Simulation summary

Compound; Symmetry; System; Theory; Remark; Result
gadolinium indium oxide (Gd3InO6); R-3, no. 148; -; r2SCAN meta-GGA; -; "field gradient Vzz (Gd) -14.7 ×10²¹ V/m²; field gradient's asymmetry (Gd) 0.45; quadrupole coupling size (Gd) 452 MHz; highest NQR line (Gd) 234 MHz"
bcc niobium(110) deposited on rhombohedral copper indium oxide (01-12); -; -; r2SCAN+rVV10; this method failed a lab check: work of separation; work of separation 2.90 J/m²
Sc5SiTe5; P-1; neutral Te vacancy (site 1 of 3), 33-atom cell, from the pure elements; r2SCAN meta-GGA; -; formation energy 3.5 eV
neodymium ytterbium sulfide (NdYbS3); Cmcm, no. 63; -; r2SCAN meta-GGA; -; "nearest neighbours (Yb–S) 2.62 Å; nearest neighbours (Nd–S) 2.80 Å"
Nb6C5As; P-31m; -; MS2; -; computed band gap 0.0 eV
amorphous TiBaNbOx (Ti:Ba:Nb = 38:31:31); -; -; r2SCAN+rVV10; "a learned potential made the glass; this method failed its lab check; its conductivities tend to be low"; Allen-Feldman thermal conductivity (600 K) 0.704 W/(m K)
(110)-oriented CsCl-type TiCo surface; -; top layer TiCo, then TiCo; r2SCAN meta-GGA; -; moment within spheres of topmost atoms (Co) 1.16 μB
tantalum gallium nitride (Ta4Ga2N); Pbam, no. 55; -; r2SCAN meta-GGA; -; "shear modulus 113 GPa; Young's modulus 288 GPa; Poisson ratio 0.27; density 13.5 g/cm³; hydrostatic bulk modulus 212 GPa; universal anisotropy index 0.23"
indium niobium telluride (InNb4Te8); Imm2, no. 44; -; r2SCAN+rVV10 shifted to the HSE06 gap; -; "refractive index at long wavelengths 4.03; electronic permittivity 16.2; refractive index at 589 nm 3.40; birefringence at long wavelengths 0.244; birefringence at 589 nm 0.073; onset of direct absorption at 1 per μm 0.66 eV"
calcium silver tantalum oxide (Ca2AgTaO6); P21/m, no. 11; -; r2SCAN meta-GGA; -; "hole mass (along [10−1]) 0.64 m_e; hole mass (along [101]) 3.6 m_e; hole mass (along b) 17 m_e"
titanium(0001)–orthorhombic perovskite-type lanthanum scandate (001) interface; -; -; r2SCAN+rVV10 with HSE06 band edges; -; electron barrier 1.09 eV
SrLaCuSe2S; Cmcm; -; r2SCAN+rVV10; -; "energy above hull 30 meV/atom; cohesive energy 5.00 eV/atom; density 5.36 g/cm³"